Computed values

crystal, space group, functional, remark, magnetic moment [μB per formula unit]
Ta₄Bi₁₁AgO₂₈, P1, HSE06 hybrid DFT, -, 0.00
Pd₃Ni₃V₂, Fmmm, r2SCAN meta-GGA, another spin order may be lower, 2.39
GaMnCuSe₃, Cm, r2SCAN+rVV10, -, 0.00
Nd₃Te₄, I4̄3d, BLYP, 4f moments left out, 0.00
half-Heusler RuVSb, -, r2SCAN meta-GGA, -, 0.00
MgSeO3·H2O, Pmn21, r2SCAN+rVV10, -, 0.00
Cu₃Co₄Hf₄Mg₃Sb₇, Imm2, r2SCAN meta-GGA, -, 0.00
Bi₄Ca₂O₇I₂, Cm, r2SCAN+rVV10, -, 0.00
CuGd₂O₄, I4/mmm, revPBE+D3, in its own antiferromagnetic order, 0.00
Mn2FeIr2CoAl2, P-4m2, r2SCAN meta-GGA, another spin order may be lower, 11.09
C₈H₄O₆U, C2/c, r2SCAN+rVV10, -, 0.00
Al₄CoFe, F222, r2SCAN meta-GGA, -, 1.00
W₁₆Nb₄Ta₁₄CsS₄, P4/mmm, r2SCAN meta-GGA, -, 0.00
Ca4Co3F14, P-62m, PBE+U, another spin order may be lower, 3.00
Cd₃Sb₂O₆, P1̄, r2SCAN meta-GGA, -, 0.00
Ti3Ir2In3, P-62m, r2SCAN meta-GGA, -, 0.00
Pt₈Ni₂Ge, C2/m, r2SCAN meta-GGA, -, 3.62
Mn₂InLi₃O₆, C2/m, PBE+U, -, 0.00
Ta₂MoNbS₈, Pmmm, DFT (PBE), another spin order may be lower, 0.74
ScAgSe₂, R3m, r2SCAN+rVV10, -, 0.00
VO, F4̄3m, r2SCAN meta-GGA, not the ground state, 2.42
Mg₂Na₃SbS₆, C2/m, r2SCAN+rVV10, -, 0.00
CuCoIn2Se5, Pc, r2SCAN+rVV10, -, 0.00
Cr₂Bi₂K₂O₇, C2/m, r2SCAN meta-GGA, -, 0.00